Simulation summary

tetragonal gadolinium pyrogermanate (Gd2Ge2O7) (space group P41212, no. 92), gadolinium-155 Mössbauer spectra by r²SCAN => isomer shift δ at the Gd site referred to a source embedded in SmPd3 0.53 mm/s, nuclear quadrupole coupling constant of gadolinium 6.13 mm/s, Gd-site V_zz 13.9 ×10²¹ V/m², asymmetry parameter η of the Gd EFG tensor 0.96